First-principles data

PET-MAD-S 1.6 (machine-learned potential) gives Mg5BeS3Se3 in #156 a cell volume (12 atoms) of 276.4 Å³. SOGGA11 predicts that Al2BP3 in #44 has a cell volume of 205.1 Å³ and a number of formula units Z of 2. PET-MAD-S 1.6 (machine-learned potential) predicts that B3InP2As2 in #1 has a cell volume of 124.1 Å³, a number of atoms in the cell of 8 and a volume per atom of 15.52 Å³. PET-OMat-S (machine-learned potential) gives Ru4ZrGe3 in Im-3m a cell volume (16 atoms) of 236.3 Å³. r2SCAN+rVV10 predicts that K3Ho2ScTe6 in C2/m has a cell volume (Z = 2) of 807.8 Å³. DFT (r2SCAN) predicts that Cs3RbNa2As2 in P3m1 has a cell volume of 316.4 Å³ and a number of formula units Z of 1. DFT (r2SCAN) predicts that the Hf-Pd-Al compound Hf3Pd2Al7 in #166 has a cell volume (hexagonal axes) of 595.8 Å³ and a number of atoms in the cell of 36. PET-OMat-S+D3(BJ) (machine-learned potential) gives tetragonal BiOBr a cell volume (6 atoms) of 124.1 Å³. DFT (PBEsol) gives Pb2CuReO6 (lead copper rhenium oxide) in #225 a cell volume (Z = 4) of 505.4 Å³. PET-OMAD-S (machine-learned potential) predicts that anatase HfO2 in #141 has a cell volume of 165.5 Å³ and a number of formula units Z of 4. PET-MAD-S 1.6+D3(BJ) (machine-learned potential) predicts that Ga8Se7S in P3m1 has a cell volume of 383.5 Å³, a number of formula units Z of 1 and a volume per atom of 23.97 Å³. LDA+U predicts that YLuVAsO8 in I-4m2 has a cell volume of 298.9 Å³ and a number of formula units Z of 2. MACE-MPA-0+D3(BJ) (machine-learned potential) predicts that Ba2HfZrN4 (barium hafnium zirconium nitride) in #82 has a cell volume of 302.4 Å³, a number of formula units Z of 2 and a volume per atom of 18.90 Å³. DFT (r2SCAN) gives CuW2O6 (copper tungsten oxide) in #2 a cell volume (72 atoms) of 944.6 Å³. r2SCAN+SOC gives GaAl3AsBi3 in #156 a cell volume (Z = 1) of 238.9 Å³. DFT (PBEsol) gives ZrS (zirconium sulfide) in #216 a cell volume of 183.8 Å³ and a number of atoms in the cell of 8. HSE06+D3(BJ) predicts that NbSe2 (niobium selenide) in #12 has a cell volume (Z = 2) of 119.1 Å³. DFT (LDA) predicts that WO2 (tungsten oxide) in #194 has a cell volume of 66.79 Å³ and a number of formula units Z of 2. DFT (PBEsol) gives LiCd2Al2 in P4/nmm a cell volume of 209.3 Å³, a number of formula units Z of 2 and a volume per atom of 20.93 Å³. DFT (r2SCAN) predicts that Ca5IrZn4 in P-1 has a cell volume (Z = 2) of 508.2 Å³. r2SCAN+rVV10 gives SrZnCl4 (strontium zinc chloride) in #88 a cell volume (Z = 4) of 597.1 Å³. r2SCAN+rVV10 predicts that β-SbBr3 has a cell volume (16 atoms) of 531.5 Å³. DFT (r2SCAN) gives Be4Ge5As6Po in F-43m a cell volume of 1329 Å³, a number of formula units Z of 4 and a volume per atom of 20.77 Å³. DFT (PBEsol) gives Y4Zr4Pb3Sb (yttrium zirconium lead antimonide) in #107 a cell volume (Z = 2) of 614.9 Å³. DFT (PBEsol) predicts that LiZnAs in P63mc has a cell volume of 98.04 Å³ and a number of atoms in the cell of 6. DFT (r2SCAN) predicts that ordoñezite (ZnSb2O6) has a cell volume (18 atoms) of 204.5 Å³. DFT (r2SCAN) predicts that CaAgP in Pnma has a cell volume (Z = 4) of 239.5 Å³. PET-OMAD-S (machine-learned potential) predicts that MgZnO2 in R3m has a cell volume (hexagonal axes) of 142.5 Å³ and a number of formula units Z of 3. DFT (r2SCAN) gives Rb2HfGe3O9 in P63/m a cell volume (30 atoms) of 476.7 Å³. DFT (PBEsol) predicts that the Au-Cu compound Au3Cu7 in #12 has a cell volume of 262.4 Å³ and a number of atoms in the cell of 20. DFT (r2SCAN) predicts that Cu4ZnHgSn2Se4Te4 in #38 has a cell volume (32 atoms) of 853.1 Å³. DFT (r2SCAN) predicts that Ni7Pt2Cu in P-1 has a cell volume of 117.8 Å³, a number of formula units Z of 1 and a volume per atom of 11.78 Å³.